DFT results

Q: What does r2SCAN+rVV10 give for Ba1 Ga2 Se4 (space group I422)?
A: The Pugh's ratio B/G is 1.68, the vl is 3.47 km/s, the vt is 2.00 km/s, the vm is 2.22 km/s, the Debye temperature TD is 216 K and the theoretical minimum κL is 0.45 W/m·K.

Task: estimate the r2SCAN+rVV10 result for P2 Se6 Ta1 (space group R3) (remark: metallic, and in good metals electrons carry most of the heat).
Answer: Pugh's ratio B/G 1.19, vl 2.82 km/s, vt 1.78 km/s, vm 1.96 km/s, Debye temperature TD 200 K and theoretical minimum κL 0.42 W/m·K

Task: estimate the r2SCAN+rVV10 result for C4H8N4 (space group P21/c).
Answer: Pugh's ratio B/G 1.93, vl 3.93 km/s, vt 2.18 km/s, vm 2.43 km/s, Debye temperature TD 357 K and theoretical minimum κL 1.1 W/m·K

Task: estimate the DFT-r2SCAN result for Ir1 Nb1 Ni4 (space group F-43m) (remark: metallic, and in good metals electrons carry most of the heat).
Answer: Pugh's ratio B/G 1.95, vl 6.07 km/s, vt 3.35 km/s, vm 3.73 km/s, Debye temperature TD 485 K and theoretical minimum κL 1.4 W/m·K

Q: What does DFT-r2SCAN give for RbLi6BiO6 (space group R-3m)?
A: The Pugh's ratio B/G is 1.65, the vl is 5.82 km/s, the vt is 3.37 km/s, the vm is 3.74 km/s, the Debye temperature TD is 504 K and the theoretical minimum κL is 1.4 W/m·K.

Task: estimate the r2SCAN+rVV10 result for La4 P3 (space group I-43d) (remark: metallic, and in good metals electrons carry most of the heat).
Answer: Pugh's ratio B/G 1.96, vl 4.54 km/s, vt 2.50 km/s, vm 2.79 km/s, Debye temperature TD 281 K and theoretical minimum κL 0.61 W/m·K

Q: What does DFT-r2SCAN give for ScAlTeO6 (space group P-31c)?
A: The Pugh's ratio B/G is 1.76, the vl is 7.97 km/s, the vt is 4.53 km/s, the vm is 5.03 km/s, the Debye temperature TD is 678 K and the theoretical minimum κL is 1.9 W/m·K.

Q: What does DFT-r2SCAN give for Y4RuRh (space group C2/c) (remark: metallic, and in good metals electrons carry most of the heat)?
A: The Pugh's ratio B/G is 3.05, the vl is 3.82 km/s, the vt is 1.82 km/s, the vm is 2.05 km/s, the Debye temperature TD is 208 K and the theoretical minimum κL is 0.48 W/m·K.